According to GGA-PBEsol, PNO in Cc has a unit cell volume of 152.7 Å³ and a number of formula units Z of 4.

According to GGA-PBE, Ti2NiCu in No. 59 has a unit cell volume (Z = 2) of 112.0 Å³.

According to r²SCAN, La2Cr2B3 in No. 191 has a unit cell volume of 237.0 Å³, a number of formula units Z of 2 and a volume per atom of 16.93 Å³.

According to HSE, Nb6WZn in No. 139 has a unit cell volume of 275.6 Å³ and a number of formula units Z of 2.

At the optB86b-vdW level, InSnCl3 in No. 148 shows a unit cell volume (hexagonal axes) of 912.6 Å³ and a number of atoms in the cell of 30.

According to r²SCAN, ThRhP in No. 164 has a unit cell volume of 118.2 Å³ and a number of formula units Z of 2.

According to r²SCAN, KHfON in No. 29 has a unit cell volume of 299.7 Å³, a number of atoms in the cell of 16 and a volume per atom of 18.73 Å³.

According to r²SCAN+rVV10, LiN2 in No. 194 has a unit cell volume of 57.06 Å³, a number of atoms in the cell of 6 and a volume per atom of 9.510 Å³.

At the r²SCAN level, K5Co8S10 in No. 1 shows a unit cell volume (23 atoms) of 483.2 Å³.

According to r²SCAN, Zr4GaN2S in No. 187 has a unit cell volume (8 atoms) of 124.3 Å³ and a volume per atom of 15.53 Å³.

According to r²SCAN, La2SmAg in No. 139 (remark: not the ground state) has a unit cell volume (Z = 4) of 530.9 Å³ and a volume per atom of 33.18 Å³.

According to HISS, PbSnSeS in No. 25 has a unit cell volume of 217.3 Å³ and a number of formula units Z of 2.

At the r²SCAN level, AuGe2Si21O48 in No. 5 shows a unit cell volume (144 atoms) of 1882 Å³ and a volume per atom of 13.07 Å³.

At the GFN1-xTB (tight binding) level, ordered Ga0.5Al0.5P0.75Sb0.25 in No. 5 shows a unit cell volume of 365.0 Å³ and a number of atoms in the cell of 16.

At the r²SCAN+D3(BJ) level, SrPtO3 in P6322 shows a unit cell volume (Z = 2) of 152.5 Å³ and a volume per atom of 15.25 Å³.

At the r²SCAN level, CuPd5Au6In4 in No. 69 shows a unit cell volume of 1085 Å³ and a number of atoms in the cell of 64.

According to GGA-PBE, Fe3Si in No. 223 has a unit cell volume (8 atoms) of 91.47 Å³.

According to PET-OMat-S (machine-learned potential), WCoNi2 in No. 139 has a unit cell volume (8 atoms) of 94.30 Å³.

At the r²SCAN level, TiC2O6 in C222 shows a unit cell volume (Z = 2) of 203.1 Å³.

At the GFN1-xTB (tight binding) level, B1 InP shows a unit cell volume (8 atoms) of 160.9 Å³.

At the GGA-PBEsol level, Au2CO3 in No. 11 shows a unit cell volume of 163.1 Å³ and a number of atoms in the cell of 12.

According to GGA-PBEsol, Ru3Co6Ag5 in No. 156 has a unit cell volume (Z = 1) of 186.4 Å³.

According to TM, Ta2Re7 in No. 164 has a unit cell volume of 137.5 Å³ and a number of formula units Z of 1.

At the GGA-PBEsol level, Mg4S2SeTe in No. 38 shows a unit cell volume of 414.1 Å³ and a number of formula units Z of 2.

According to HSE06+D3, type-II clathrate Na3Si17 has a unit cell volume of 3066 Å³ and a number of formula units Z of 8.

At the HSE06+D3 level, LaCu2AlTe4 in No. 121 shows a unit cell volume of 413.0 Å³ and a number of atoms in the cell of 16.

According to r²SCAN, TiNbO4 in C2/m has a unit cell volume of 305.5 Å³ and a number of formula units Z of 4.

At the GGA-PBE level, Sr2OsH6 in No. 225 shows a unit cell volume of 448.1 Å³, a number of formula units Z of 4 and a volume per atom of 12.45 Å³.

At the r²SCAN+D3(BJ)-ATM level, MgCd4Se5 in No. 160 shows a unit cell volume (hexagonal axes) of 839.4 Å³ and a number of formula units Z of 3.

At the r²SCAN level, K2Si4O9 in No. 12 shows a unit cell volume of 933.0 Å³ and a number of atoms in the cell of 60.

According to GGA-PBEsol, Pd4Se in No. 114 has a unit cell volume of 154.0 Å³, a number of formula units Z of 2 and a volume per atom of 15.40 Å³.

According to r²SCAN, La4PtSe3 in No. 65 has a unit cell volume (Z = 2) of 458.2 Å³.